DFT (PBE) predicts that V9Ir7 (I4/mmm) has a D_calc of 13.47 g/cm3, an energy relative to the most stable decomposition products of 102 meV atom⁻¹, an energy of cohesion of 6.66 eV atom⁻¹ and a total density of states (TDOS) at E_F of 1.20 per eV per atom. r2SCAN meta-GGA gives half-Heusler HfPdSn a D_calc of 10.63 g/cm3, an energy relative to the most stable decomposition products of -173 meV atom⁻¹ and an energy of cohesion of 5.36 eV atom⁻¹. r2SCAN meta-GGA predicts that ScW3OsB5 (Cmcm) (treated as non-magnetic) has a D_calc of 13.31 g/cm3, an energy of cohesion of 7.16 eV atom⁻¹ and a total density of states (TDOS) at E_F of 0.41 per eV per atom. r2SCAN meta-GGA predicts that EuOs4Si4 (I4/mmm) has a D_calc of 12.47 g/cm3, an energy relative to the most stable decomposition products of 35 meV atom⁻¹, an energy of cohesion of 6.41 eV atom⁻¹ and a total density of states (TDOS) at E_F of 0.57 per eV per atom. r2SCAN meta-GGA predicts that ZnHfF6 (Fm-3m) has a D_calc of 4.59 g/cm3, an energy relative to the most stable decomposition products of 14 meV atom⁻¹ and an energy of cohesion of 5.14 eV atom⁻¹. r2SCAN meta-GGA predicts that Ti3Fe2NiGe3 (Amm2) has a D_calc of 7.01 g/cm3, an energy relative to the most stable decomposition products of 32 meV atom⁻¹, an energy of cohesion of 4.97 eV atom⁻¹ and a total density of states (TDOS) at E_F of 0.51 per eV per atom. r2SCAN+U predicts that CsV(SO4)2 (P-3) has a D_calc of 3.40 g/cm3. r2SCAN+rVV10 predicts that Hg2SiSBr3 (P-1) has a D_calc of 5.67 g/cm3, an energy relative to the most stable decomposition products of 57 meV atom⁻¹ and an energy of cohesion of 2.54 eV atom⁻¹.